- Sr$_2$Ti$_{13}$O$_{22}$ (C2, #5): r2SCAN+U conventional cell volume (148 atoms) 1680 Å³
- Hf2S2SeTe (Pm): PET-OMat-S+D3(BJ) (machine-learned potential) conventional cell volume 145.8 Å³, number of formula units Z 1